Calculated properties

| compound | space group | system | method | remark | result |
|---|---|---|---|---|---|
| GaP (100) (F-43m)/InGa₃N₄ (010) (Cm) [wurtzite (11-20)] | - | - | r2SCAN+rVV10 | - | ideal work of separation (W_sep) 1.72 J/m²; shortest interfacial contact distance 1.92 Å; interfacial dipole shift -0.208 eV |
| Cu₇O₆ | P2/m, monoclinic | - | r2SCAN meta-GGA | - | calculated energy band gap 0.3 eV |
| ScSe | P63/mmc | - | r2SCAN+rVV10 | - | formation energy from the elements -1.8 eV atom⁻¹ |
| Ti₄RuCo₄Ni | P4/mmm, tetragonal | +1.5% (001) biaxial strain | PET-OMat-S (machine-learned potential) | - | energy relative to the unstrained structure 6.042 meV atom⁻¹; mean in-plane normal stress in the tension-positive convention 4.915 GPa |
| melt-quenched amorphous ZnO-Al₂O₃-In₂O₃-ZrO₂ (24 mol% ZrO₂, 16.7 mol% Al₂O₃ and 16.7 mol% In₂O₃, balance ZnO) | - | - | r2SCAN+rVV10 | a learned potential made the glass; this method failed its lab check; its conductivities tend to be low | Allen-Feldman thermal conductivity at 600 K 0.944 W/(m K) |
| NiCo(TeO3)2 | C2 | - | r2SCAN+U | - | Ni 3d electron count per atom (filled states) 8.2; occupied Ni 3d band centre relative to the VBM -2.87 eV; Co 3d electron count per atom (filled states) 7.2; occupied Co 3d band centre relative to the VBM -2.71 eV; Te 5s electron count per atom (filled states) 1.4; occupied Te 5s band centre relative to the VBM -8.71 eV |
| Sc₆Rh₂In | Immm, orthorhombic | - | r2SCAN meta-GGA | - | dNN(Sc–Rh) 2.55 Å; dNN(Sc–In) 2.96 Å |
| K₂PbSnCl₆ | R3, rhombohedral | - | r2SCAN meta-GGA | - | atomic volume 33 Å3/atom |
| orthorhombic lead bismuth niobate | - | - | r2SCAN meta-GGA | - | average on-site IFC (Pb) 101 N/m; average on-site IFC (Bi) 185 N/m; average on-site IFC (Nb) 475 N/m; average on-site IFC (O) 177 N/m |
| Cs₄PbF₆ | R-3c, rhombohedral | - | r2SCAN meta-GGA | - | formation energy from the elements -2.8 eV atom⁻¹ |
| ordered Sr₀.₅Ca₀.₅O | P4/mmm, tetragonal | - | r2SCAN meta-GGA | without LO-TO splitting | ω_max(Γ) 386 cm⁻¹ |
| MnAm(SeO₃)₂Cl | P-1, triclinic | - | r2SCAN+U | - | average Bader charge of Mn 1.56 e; average Bader charge of Am 2.21 e; average Bader charge of Se 2.08 e; average Bader charge of Cl -0.76 e; average Bader charge of O -1.19 e |
| Cs₂UI₆ | Fm-3m, cubic | - | r2SCAN+U | - | absolute local spin moment on U including SOC 1.91 μB |
| SrSnO₃ (strontium tin oxide) | Imma, orthorhombic | - | r2SCAN meta-GGA | - | electron effective mass for density of states calculations 0.34 m₀; effective density of states in the conduction band at 300 K 4.9e+18 per cm³; energy of the next conduction band above the lowest one 3.79 eV; mh* 1.8 m₀; mh* (DOS) 4.8 m₀; effective density of states for holes at T = 300 K 2.6e+20 per cm³ |
| La2MgTiO6 | P21/c | Mg vacancy | DD-RSH-CAM | - | transition level (2+/2-) above Ev 1.78 eV; transition level (2+/2-) below Ec 4.46 eV |
| CsLaS₂ | R3m, rhombohedral | - | HSE06 hybrid DFT | - | calculated energy band gap 3.5 eV |
| CuSbF₆ (cuprous hexafluoroantimonate) | R-3, rhombohedral | - | r2SCAN meta-GGA | - | ρ_calc 4.18 g/cm³; E_coh 3.64 eV atom⁻¹; DOS at the Fermi level 0.17 per eV per atom |
| Ba2CaYCo8O14 | P1 | - | HSE06 hybrid DFT | - | calculated Eg (direct) 2.08 eV |
| InGaN₂ (100) (Pmc2₁) [wurtzite (11-20)]/YCuO₂ (11-20) (P6₃/mmc), lattice match 2 | - | - | r2SCAN+rVV10 | - | ideal work of separation (W_sep) 1.60 J/m²; shortest interfacial contact distance 2.13 Å; interfacial dipole shift 1.32 eV |
| ordered NaMgP₀.₅As₀.₅ | P4mm, tetragonal | - | SCAN | - | calculated energy band gap 1.9 eV |
| ordered Ba₀.₅Ca₀.₅AgP | P-3m1, trigonal | - | r2SCAN + SOC | - | hole-band spin splitting 0.00 meV; valence-band spin-splitting constant 0.00 eV Å; energy separation of the spin-split conduction bands 0.00 meV; conduction band spin splitting parameter αc 0.00 eV Å |
| SrCaGe | Pnma, orthorhombic | temperature: 300 | r2SCAN meta-GGA | - | c-axis κ_lat at 300 K from first-principles Boltzmann transport (r²SCAN) 1.89 W/(m K) |
| InAl₅As₃P₃ | P3m1, trigonal | uniaxial strain ∥ [11-20]: -2.25%, transverse dimensions constant | HSE06 hybrid DFT | - | calculated energy band gap 1.0 eV |
| KV2S2O | P4/mmm | - | DFT (PBEsol) | - | net magnetization 0.0 Bohr magnetons per atom |
| Sc2HfAlC | P4/mmm | - | r2SCAN meta-GGA | - | calculated Eg (with SOC) 0.00 eV |
| BaZnS₂ | Pnma, orthorhombic | - | r2SCAN and r2SCAN+rVV10 | - | electronic dielectric constant 4.84; ionic dielectric constant 6.45; index of refraction 2.20; n_max − n_min 0.075; below-bandgap Fresnel reflectance 0.141; electronic polarisability 13.8 Å³ per formula unit |
| Ag₈In₃ | C2/m, monoclinic | - | optB88-vdW | doubtful: it includes the strain energy of another functional's geometry | formation energy from the elements 0.0 eV atom⁻¹ |
| Ba2CoWO6 | Fm-3m | at 300 K | r2SCAN+U | - | lattice thermal conductivity (kL) 5.9 W/(m K); lattice contribution to thermal conductivity in the isotopically pure limit 6.0 W/(m K); polycrystalline lattice thermal conductivity (100 nm grain size) 4.3 W/(m K); phonon thermal diffusivity 2.4 mm²/s; CV per unit volume 2.51 MJ/(m³ K); heat-capacity-weighted anharmonic linewidth-to-frequency ratio in percent 1.7 |
| CsCl-type VTc | - | - | r2SCAN meta-GGA | - | calculated energy band gap 0.0 eV |
| ScHfZr₂As₄ | P2/m, monoclinic | - | r2SCAN meta-GGA | - | formation energy from the elements -1.3 eV atom⁻¹ |
| CaP₃ (calcium triphosphide) | P-1, triclinic | (010) surface plane, Ca termination above 2 P | r2SCAN meta-GGA | - | outward relaxation of surface Ca atoms relative to the slab center -0.50 Å |
| Sr₆N₃Br₂F | P-3m1, trigonal | - | r2SCAN meta-GGA | - | ΔE_hull 6 meV atom⁻¹; E_coh 4.09 eV atom⁻¹; ρ_calc 4.58 g/cm³ |